Calculated properties

At the DFT (r2SCAN) level, BaMgBiF in P4/nmm shows a lowest optical phonon frequency at Γ (imaginary shown as negative) of 58.22 1/cm, an orientation-averaged linear thermal expansion coefficient αL(300 K) of 16.42 ppm/K, a mode-averaged Grüneisen parameter at T = 300 K of 1.310, a heat capacity at 300 K under constant pressure of 96.88 J/(mol K) and an absolute entropy at 298.15 K of 154.84 J/(mol K). According to PET-OMAD-S (machine-learned potential), Al2SiSe in I-42d has a lowest optical phonon frequency at Γ (imaginary shown as negative) of 88.73 1/cm, an orientation-averaged linear thermal expansion coefficient αL(300 K) of 4.896 ppm/K, a mode-averaged Grüneisen parameter at T = 300 K of 0.582, a heat capacity at 300 K under constant pressure of 87.28 J/(mol K) and an absolute entropy at 298.15 K of 109.32 J/(mol K).